DFT results

| formula | space group | theory | result |
|---|---|---|---|
| BaCuF4 | Cmc21 | r²SCAN | per-axis rms displacement of Ba atoms from equilibrium at 298 K 0.101 angstrom; per-axis rms displacement of Cu atoms from equilibrium at 298 K 0.091 angstrom; per-axis rms displacement of F atoms from equilibrium at 298 K 0.123 angstrom |
| K3PuO4(OH)2·2H2O | P21/c | r²SCAN | per-axis rms displacement of K atoms from equilibrium at 298 K 0.139 angstrom; per-axis rms displacement of Pu atoms from equilibrium at 298 K 0.096 angstrom; per-axis rms displacement of O atoms from equilibrium at 298 K 0.135 angstrom; per-axis rms displacement of H atoms from equilibrium at 298 K 0.171 angstrom |
| ordered Hf0.25Zr0.75C | Pm-3m | r²SCAN | per-axis rms displacement of Hf atoms from equilibrium at 298 K 0.048 angstrom; per-axis rms displacement of Zr atoms from equilibrium at 298 K 0.048 angstrom; per-axis rms displacement of C atoms from equilibrium at 298 K 0.060 angstrom |
| Ba2CaCuCr2F14 | C2/c | r²SCAN+U | per-axis rms displacement of Ba atoms from equilibrium at 298 K 0.098 angstrom; per-axis rms displacement of Ca atoms from equilibrium at 298 K 0.090 angstrom; per-axis rms displacement of Cu atoms from equilibrium at 298 K 0.090 angstrom; per-axis rms displacement of Cr atoms from equilibrium at 298 K 0.081 angstrom; per-axis rms displacement of F atoms from equilibrium at 298 K 0.116 angstrom |
| strontium zinc oxysulfide (SrZnOS) | Cmc21 | r²SCAN | per-axis rms displacement of Sr atoms from equilibrium at 298 K 0.096 angstrom; per-axis rms displacement of Zn atoms from equilibrium at 298 K 0.096 angstrom; per-axis rms displacement of O atoms from equilibrium at 298 K 0.095 angstrom; per-axis rms displacement of S atoms from equilibrium at 298 K 0.092 angstrom |
| LaMgPd intermetallic | P-62m | r²SCAN | per-axis rms displacement of La atoms from equilibrium at 298 K 0.108 angstrom; per-axis rms displacement of Mg atoms from equilibrium at 298 K 0.115 angstrom; per-axis rms displacement of Pd atoms from equilibrium at 298 K 0.124 angstrom |
| La2Te4O11 | C2/c | r²SCAN | per-axis rms displacement of La atoms from equilibrium at 298 K 0.088 angstrom; per-axis rms displacement of Te atoms from equilibrium at 298 K 0.094 angstrom; per-axis rms displacement of O atoms from equilibrium at 298 K 0.115 angstrom |
| niobium silicide Nb3Si2 | P4/mbm | r²SCAN | per-axis rms displacement of Nb atoms from equilibrium at 298 K 0.059 angstrom; per-axis rms displacement of Si atoms from equilibrium at 298 K 0.060 angstrom |